First-principles data

Task: estimate the HSE06+SOC result for holes in Cu2CdGeTe2S2 in Fmm2.
Answer: 300 K Seebeck coefficient when doped to 1e+18 carriers per cubic centimeter 430 μV K⁻¹, 300 K Seebeck coefficient when doped to 1e+19 carriers per cubic centimeter 247 μV K⁻¹, 300 K Seebeck coefficient when doped to 1e+20 carriers per cubic centimeter 126 μV K⁻¹ and 300 K Seebeck coefficient when doped to 1e+21 carriers per cubic centimeter 66 μV K⁻¹

Q: What does DFT-r2SCAN give for IrNbPtRh in Pmmm, #47?
A: The B$_{0}$ is 297 GPa.

Task: estimate the DFT-r2SCAN result for MgO$_{6}$PdRh$_{2}$ in Cmmm, #65.
Answer: net spin moment 0.16 μ_B/atom

Q: What does r²SCAN+SOC give for NaOSbSr$_{2}$ in P4/mmm, #123?
A: The spin splitting of the valence band is 0.00 meV, the spin-splitting coefficient α$_{VB}$ is 0.00 eV Å, the conduction-band spin splitting is 0.00 meV and the spin-splitting strength α in the conduction band is 0.00 eV Å.

Q: What does DFT-HSE06 give for Fe2P-type Pt2Ge in P-62m?
A: The ΔE$_{f}$ is -0.54 eV per atom.

Q: What does DFT-r2SCAN give for Ga$_{3}$N$_{2}$P in Cmc2$_{1}$, #36?
A: The theoretical min. direct gap is 2.279 eV.

Task: estimate the r²SCAN+rVV10 result for La$_{4}$N$_{2}$Sb$_{3}$ in C2/m, #12.
Answer: reflectivity for light of wavelength 450 nm 32 %, reflectivity for light of wavelength 550 nm 31 %, reflectivity for light of wavelength 633 nm 29 % and reflectivity for light of wavelength 650 nm 29 %

Task: estimate the r²SCAN+rVV10 with HSE06 band edges result for $\mathrm{N_{Te}}$ in BiInTe$_{2}$ in R3m, #160 (site 3a: 0 0 0.41) (remark: The perfect crystal gains by a distortion that a defect or a carrier set off in another calculation, so it is probably unstable at 0 K, and these numbers are for the undistorted form).
Answer: acceptor ionization energy (0/-1) 0.00 eV and charge-state transition level (0/-1) under the CBM 0.15 eV

Q: What does r²SCAN+rVV10 give for Ba$_{6}$SeTe$_{5}$ in C2/m, #12?
A: The principal EFG component V$_{zz}$ at the Se site is 0.158 ×10²¹ V/m² and the asymmetry parameter η of the Se EFG tensor is 0.02.

Task: estimate the r²SCAN+rVV10 with HSE06 band edges result for the CuPd(110)/C(111) (diamond structure) interface.
Answer: Schottky barrier Φ$_{n}$ 3.63 eV

Q: What does r²SCAN+rVV10 give for Cr$_{2}$MnTe$_{6}$Tl$_{2}$ in C2/m, #12?
A: The volume is 29.4 Å3/atom.

Task: estimate the r²SCAN+U ΔSCF, scaled to measurement result for Sr2AgO2Cl in R-3m.
Answer: estimated energy of the first Ce³⁺ 4f–5d absorption band 2.75 eV